First-principles data

Sc3CuIn3Si2 (No. 189) by r2SCAN → 400–700 nm absorption cross section per volume of a sphere in water in the small-particle limit 12 μm²/μm³, 700–1350 nm absorption cross section per volume of a sphere in water in the small-particle limit 4.0 μm²/μm³